Simulation summary

## B1 zirconium nitride, spin-orbit: if heavy
r²SCAN results
electrical resistivity of a square nanowire 8 nm wide at room temperature (r2SCAN, with any SOC correction): 20.6 μΩ·cm